Calculated properties

Calculations on V6O13 in Fmmm with r2SCAN yield a hull distance of 11 meV per atom, a cohesion energy of 6.00 eV atom⁻¹, a DOS(E_F) of 0.28 per eV per atom, a bare Sommerfeld coefficient of 12.3 mJ/(mol K²) and a mass per unit volume of 3.97 g/cc. As measured, V6O13 (C2/m) has a density of 3.91 g/cm³. Calculations on tetragonal Mg4Pd15Bi in P4/mmm, No. 123 with r2SCAN yield a hull distance of 10 meV per atom, a cohesion energy of 3.95 eV atom⁻¹, a DOS(E_F) of 0.77 per eV per atom, a bare Sommerfeld coefficient of 36.2 mJ/(mol K²), a mass per unit volume of 10.13 g/cc and a formation energy per atom including spin-orbit coupling of -0.409 eV atom⁻¹. With r2SCAN, we obtain for triclinic PdRuF5 in P-1, No. 2 a hull distance of 78 meV per atom, a cohesion energy of 3.75 eV atom⁻¹, a DOS(E_F) of 0.21 per eV per atom, a bare Sommerfeld coefficient of 3.50 mJ/(mol K²) and a mass per unit volume of 5.16 g/cc. Calculations on monoclinic Ca2LaMn4AmO12 in Pm, No. 6 with r2SCAN+U yield a hull distance of 18 meV per atom, a DOS(E_F) of 0.24 per eV per atom, a bare Sommerfeld coefficient of 11.2 mJ/(mol K²), a mass per unit volume of 6.49 g/cc and a formation energy per atom including spin-orbit coupling of -2.736 eV atom⁻¹. Calculations on FeCoGa2 in P4/mmm with r2SCAN yield a hull distance of 93 meV per atom, a cohesion energy of 3.86 eV atom⁻¹, a DOS(E_F) of 0.23 per eV per atom, a bare Sommerfeld coefficient of 2.20 mJ/(mol K²) and a mass per unit volume of 8.63 g/cc. With r2SCAN, we obtain for monoclinic Sr3Au2P4 in C2/m, No. 12 a hull distance of 111 meV per atom, a cohesion energy of 3.77 eV atom⁻¹, a DOS(E_F) of 0.35 per eV per atom, a bare Sommerfeld coefficient of 7.38 mJ/(mol K²), a mass per unit volume of 6.37 g/cc and a formation energy per atom including spin-orbit coupling of -0.917 eV atom⁻¹. Calculations on rhombohedral LaSc2MgCu4 in R-3m, No. 166 with r2SCAN yield a hull distance of 86 meV per atom, a cohesion energy of 3.80 eV atom⁻¹, a DOS(E_F) of 0.65 per eV per atom, a bare Sommerfeld coefficient of 12.16 mJ/(mol K²) and a mass per unit volume of 5.52 g/cc. With r2SCAN, we obtain for monoclinic Cu3Te2 in P2_1/m, No. 11 a hull distance of 24 meV per atom, a cohesion energy of 3.30 eV atom⁻¹, a DOS(E_F) of 0.39 per eV per atom, a bare Sommerfeld coefficient of 4.55 mJ/(mol K²), a mass per unit volume of 7.46 g/cc and a formation energy per atom including spin-orbit coupling of -0.056 eV atom⁻¹. With r2SCAN, we obtain for orthorhombic VFe3Rh4 in Pmma, No. 51 a hull distance of 64 meV per atom, a cohesion energy of 5.29 eV atom⁻¹, a DOS(E_F) of 0.79 per eV per atom, a bare Sommerfeld coefficient of 14.96 mJ/(mol K²) and a mass per unit volume of 9.72 g/cc. With r2SCAN, we obtain for BaIr4Ga6 in P-6m2 a hull distance of 110 meV per atom, a cohesion energy of 4.79 eV atom⁻¹, a DOS(E_F) of 0.41 per eV per atom, a bare Sommerfeld coefficient of 10.7 mJ/(mol K²), a mass per unit volume of 11.59 g/cc and a formation energy per atom including spin-orbit coupling of -0.458 eV atom⁻¹. Calculations on cubic HfTiIrPd in F-43m, No. 216 with r2SCAN yield a hull distance of 120 meV per atom, a cohesion energy of 6.33 eV atom⁻¹, a DOS(E_F) of 0.88 per eV per atom, a bare Sommerfeld coefficient of 8.32 mJ/(mol K²), a mass per unit volume of 13.18 g/cc and a formation energy per atom including spin-orbit coupling of -0.764 eV atom⁻¹. With r2SCAN, we obtain for tetragonal HfV2Ni9 in P4/mmm, No. 123 a hull distance of 70 meV per atom, a cohesion energy of 5.04 eV atom⁻¹, a DOS(E_F) of 0.77 per eV per atom, a bare Sommerfeld coefficient of 21.8 mJ/(mol K²), a mass per unit volume of 9.69 g/cc and a formation energy per atom including spin-orbit coupling of -0.247 eV atom⁻¹. Calculations on orthorhombic Cr2MnC in Cmcm, No. 63 with r2SCAN yield a hull distance of 92 meV per atom, a cohesion energy of 4.39 eV atom⁻¹, a DOS(E_F) of 0.75 per eV per atom, a bare Sommerfeld coefficient of 7.08 mJ/(mol K²) and a mass per unit volume of 6.96 g/cc. With r2SCAN, we obtain for tetragonal Zr5Ni4P4 in I4/m, No. 87 a hull distance of 79 meV per atom, a cohesion energy of 5.78 eV atom⁻¹, a DOS(E_F) of 0.65 per eV per atom, a bare Sommerfeld coefficient of 20.0 mJ/(mol K²) and a mass per unit volume of 7.03 g/cc. With r2SCAN, we obtain for rhombohedral Y8PtSe3S4 in R-3m, No. 166 a hull distance of 15 meV per atom, a cohesion energy of 5.69 eV atom⁻¹, a DOS(E_F) of 0.37 per eV per atom, a bare Sommerfeld coefficient of 14.1 mJ/(mol K²), a mass per unit volume of 5.79 g/cc and a formation energy per atom including spin-orbit coupling of -2.063 eV atom⁻¹. With r2SCAN, we obtain for Ni3Zn2Al in P4/mmm a hull distance of 3 meV per atom, a cohesion energy of 3.81 eV atom⁻¹, a DOS(E_F) of 0.46 per eV per atom, a bare Sommerfeld coefficient of 6.48 mJ/(mol K²) and a mass per unit volume of 7.94 g/cc. Calculations on orthorhombic Hf2Rh5P in Pbam, No. 55 with r2SCAN yield a hull distance of 1 meV per atom, a cohesion energy of 6.36 eV atom⁻¹, a DOS(E_F) of 0.06 per eV per atom, a bare Sommerfeld coefficient of 1.20 mJ/(mol K²), a mass per unit volume of 12.68 g/cc and a formation energy per atom including spin-orbit coupling of -0.948 eV atom⁻¹. Calculations on tetragonal La9Mg5Ni4 in P4/mmm, No. 123 with r2SCAN yield a hull distance of 28 meV per atom, a cohesion energy of 3.65 eV atom⁻¹, a DOS(E_F) of 0.84 per eV per atom, a bare Sommerfeld coefficient of 35.5 mJ/(mol K²) and a mass per unit volume of 5.36 g/cc. Calculations on Co3B in I-4 with r2SCAN yield a hull distance of 38 meV per atom, a cohesion energy of 5.20 eV atom⁻¹, a DOS(E_F) of 0.72 per eV per atom, a bare Sommerfeld coefficient of 6.76 mJ/(mol K²) and a mass per unit volume of 8.49 g/cc. Measurements on Co3B (Pnma) find a Sommerfeld coefficient of 21.148 mJ/(mol K²). Measurements on Co3B (orthorhombic, Pnma) find a density of 8.13 g/cm³ (theoretical density). Calculations on tetragonal PtCuAuIn in I-4m2, No. 119 with r2SCAN yield a hull distance of 84 meV per atom, a cohesion energy of 4.11 eV atom⁻¹, a DOS(E_F) of 0.28 per eV per atom, a bare Sommerfeld coefficient of 2.64 mJ/(mol K²), a mass per unit volume of 14.75 g/cc and a formation energy per atom including spin-orbit coupling of -0.247 eV atom⁻¹. Calculations on triclinic Ti4V2Mo5 in P-1, No. 2 with r2SCAN yield a hull distance of 58 meV per atom, a cohesion energy of 5.17 eV atom⁻¹, a DOS(E_F) of 1.00 per eV per atom, a bare Sommerfeld coefficient of 26.0 mJ/(mol K²) and a mass per unit volume of 7.55 g/cc. Calculations on Mg3TiPd12 in P4/mmm with r2SCAN yield a hull distance of 10 meV per atom, a cohesion energy of 4.21 eV atom⁻¹, a DOS(E_F) of 0.91 per eV per atom, a bare Sommerfeld coefficient of 34.4 mJ/(mol K²) and a mass per unit volume of 9.61 g/cc. With r2SCAN, we obtain for orthorhombic V6MoGe in Cmmm, No. 65 a hull distance of 41 meV per atom, a cohesion energy of 4.89 eV atom⁻¹, a DOS(E_F) of 0.87 per eV per atom, a bare Sommerfeld coefficient of 16.48 mJ/(mol K²) and a mass per unit volume of 7.27 g/cc. With r2SCAN, we obtain for Sc5Pt9Si7 in P-6 a hull distance of 0.0 meV per atom, a cohesion energy of 6.14 eV atom⁻¹, a DOS(E_F) of 0.16 per eV per atom, a bare Sommerfeld coefficient of 8.0 mJ/(mol K²), a mass per unit volume of 10.8 g/cc and a formation energy per atom including spin-orbit coupling of -1.169 eV atom⁻¹. With r2SCAN, we obtain for hexagonal LiTmSn in P6_3mc, No. 186 (remark: 4f levels left out) a hull distance of 0.0 meV per atom, a DOS(E_F) of 0.17 per eV per atom, a bare Sommerfeld coefficient of 1.20 mJ/(mol K²), a mass per unit volume of 7.33 g/cc and a formation energy per atom including spin-orbit coupling of -0.721 eV atom⁻¹. With r2SCAN, we obtain for rhombohedral LaMo6Se8 in R-3, No. 148 a hull distance of 0.0 meV per atom, a cohesion energy of 4.76 eV atom⁻¹, a DOS(E_F) of 0.51 per eV per atom, a bare Sommerfeld coefficient of 18.0 mJ/(mol K²) and a mass per unit volume of 7.00 g/cc. With r2SCAN, we obtain for orthorhombic Ta11Nb4B20 in Immm, No. 71 a hull distance of 0.0 meV per atom, a cohesion energy of 7.61 eV atom⁻¹, a DOS(E_F) of 0.25 per eV per atom, a bare Sommerfeld coefficient of 21.0 mJ/(mol K²), a mass per unit volume of 11.82 g/cc and a formation energy per atom including spin-orbit coupling of -0.841 eV atom⁻¹. Calculations on tetragonal HfCuGe2 in P4/nmm, No. 129 with r2SCAN yield a hull distance of 0.0 meV per atom, a cohesion energy of 4.92 eV atom⁻¹, a DOS(E_F) of 0.36 per eV per atom, a bare Sommerfeld coefficient of 3.40 mJ/(mol K²), a mass per unit volume of 9.97 g/cc and a formation energy per atom including spin-orbit coupling of -0.413 eV atom⁻¹. With r2SCAN, we obtain for tetragonal ScRuAl5 in P4/mmm, No. 123 a hull distance of 41 meV per atom, a cohesion energy of 4.60 eV atom⁻¹, a DOS(E_F) of 0.35 per eV per atom, a bare Sommerfeld coefficient of 5.74 mJ/(mol K²) and a mass per unit volume of 3.93 g/cc. Calculations on PdAg6Au5 in Immm with r2SCAN yield a hull distance of 0.0 meV per atom, a cohesion energy of 3.30 eV atom⁻¹, a DOS(E_F) of 0.22 per eV per atom, a bare Sommerfeld coefficient of 6.4 mJ/(mol K²), a mass per unit volume of 14.07 g/cc and a formation energy per atom including spin-orbit coupling of -0.096 eV atom⁻¹. With r2SCAN, we obtain for Ta4W3Ir in Pmmm a hull distance of 49 meV per atom, a cohesion energy of 8.13 eV atom⁻¹, a DOS(E_F) of 0.50 per eV per atom, a bare Sommerfeld coefficient of 9.44 mJ/(mol K²), a mass per unit volume of 18.33 g/cc and a formation energy per atom including spin-orbit coupling of -0.275 eV atom⁻¹. With r2SCAN, we obtain for orthorhombic Ti6Co5Ir in Immm, No. 71 a hull distance of 0.0 meV per atom, a cohesion energy of 5.43 eV atom⁻¹, a DOS(E_F) of 0.61 per eV per atom, a bare Sommerfeld coefficient of 17.3 mJ/(mol K²), a mass per unit volume of 7.84 g/cc and a formation energy per atom including spin-orbit coupling of -0.521 eV atom⁻¹.